Computed values

orthorhombic dicobalt boride (space group Pnma) was studied in r2SCAN with spin-orbit coupling in second variation, where its orbital moment of the most magnetic atom in r2SCAN equals 0.057 μB.